[DFT-r2SCAN] α-KB3H8: phonon entropy Sph(50 K) = 19 J/(mol K), phonon entropy Sph(100 K) = 53 J/(mol K), phonon entropy Sph(200 K) = 104 J/(mol K), phonon entropy Sph(298 K) = 146 J/(mol K), phonon entropy Sph(600 K) = 252 J/(mol K), phonon entropy Sph(1000 K) = 361 J/(mol K)
[r²SCAN+rVV10] Rb3Fe2S4 (Pnma, orthorhombic): phonon entropy Sph(50 K) = 50.4 J/(mol K), phonon entropy Sph(100 K) = 130.5 J/(mol K), phonon entropy Sph(200 K) = 250.2 J/(mol K), phonon entropy Sph(298 K) = 331.2 J/(mol K), phonon entropy Sph(600 K) = 482.4 J/(mol K), phonon entropy Sph(1000 K) = 595.8 J/(mol K)
[r²SCAN+U] LaFeTeO6 (P-31c, trigonal): phonon entropy Sph(50 K) = 13.5 J/(mol K), phonon entropy Sph(100 K) = 46.8 J/(mol K), phonon entropy Sph(200 K) = 116.1 J/(mol K), phonon entropy Sph(298 K) = 177.3 J/(mol K), phonon entropy Sph(600 K) = 310.5 J/(mol K), phonon entropy Sph(1000 K) = 420.3 J/(mol K)
[DFT-r2SCAN] zircon-type GdVO4: phonon entropy Sph(50 K) = 8.4 J/(mol K), phonon entropy Sph(100 K) = 32.4 J/(mol K), phonon entropy Sph(200 K) = 82.8 J/(mol K), phonon entropy Sph(298 K) = 123.0 J/(mol K), phonon entropy Sph(600 K) = 211.2 J/(mol K), phonon entropy Sph(1000 K) = 283.2 J/(mol K)